DFT-r2SCAN run on Mg₂Ti₃Pt₂₃ [R3̄m] finished: volume of the conventional unit cell (hexagonal axes) = 1272 Å³, number of atoms in the cell = 84